Computed values

With DFT (PBEsol), we obtain for the barium copper nickel germanide Ba2CuNiGe6 (Amm2) (at 8 GPa) a lowest optical phonon at the zone centre (negative if imaginary) of 87.89 cm⁻¹. With DFT (r2SCAN), we obtain for the Mg-Nb-Pd compound Mg2NbPd3 (P4/mmm) (+2% biaxial strain in the (100) plane) a lowest optical phonon at the zone centre (negative if imaginary) of 77.67 cm⁻¹.